Computed values

* HfRu₂IrO₈ [C2/m, monoclinic]: DFT (PBE) cell volume V 271.4 Å³, number of atoms in the cell 24, volume per atom 11.31 Å³
* BaCa₃P₄As₄ [Cm, monoclinic]: DFT (PBEsol) cell volume V 538.2 Å³, number of formula units Z 2, volume per atom 22.43 Å³
* IrSi₂ [Pnnm, orthorhombic]: DFT (PBEsol) cell volume V 92.18 Å³, number of atoms in the cell 6, volume per atom 15.36 Å³
* Mn6Te5S [R32]: DFT (PBEsol) (remark: not the ground state) cell volume V (hexagonal axes) 704.3 Å³, number of formula units Z 3
* Ca₂ScNpN₄ [P2/m, monoclinic]: r2SCAN meta-GGA cell volume V 111.0 Å³, number of formula units Z 1
* CdZn2Te3 [P31m]: DFT-LDA cell volume V (12 atoms) 351.6 Å³
* BeCoNiGe [F-43m]: DFT (PBEsol) cell volume V 165.5 Å³, number of formula units Z 4
* Ir₄Hg₂Al₃ [I4/mmm, tetragonal]: r2SCAN meta-GGA cell volume V 276.1 Å³, number of atoms in the cell 18
* YNi₄B [P6/mmm, hexagonal]: DFT (PBE) cell volume V (12 atoms) 148.6 Å³
* WNbSi4 [I41/amd]: DFT (PBEsol) cell volume V (24 atoms) 332.6 Å³, volume per atom 13.86 Å³
* Sc₂NiAlO₆ [R3, rhombohedral]: r2SCAN meta-GGA cell volume V (hexagonal axes, Z = 3) 301.0 Å³
* CaMg₃O₈ [R3̄, rhombohedral]: SevenNet-l3i5 (machine-learned potential) cell volume V (hexagonal axes, Z = 3) 380.9 Å³
* RbLiHfO₃ [Cmcm, orthorhombic]: r2SCAN meta-GGA cell volume V 340.1 Å³, number of atoms in the cell 24
* Sc₆Ni₅ [Immm, orthorhombic]: r2SCAN meta-GGA cell volume V (22 atoms) 368.3 Å³, volume per atom 16.74 Å³
* AgSi2 [I4/mcm]: DFT (PBEsol) cell volume V 198.5 Å³, number of formula units Z 4, volume per atom 16.55 Å³
* SnC [P4₂/mnm, tetragonal]: DFT (PBEsol) cell volume V 133.2 Å³, number of atoms in the cell 8